Simulation summary

TlBa2YO5 (space group Cmc21) was studied in DFT (r2SCAN), where its mean atomic volume equals 16.9 Å^3/atom.

Within DFT (r2SCAN), monoclinic Sc₆AsP₅ (space group C2/m, No. 12) is found to have a formation energy from the elements of -1.67 eV per atom.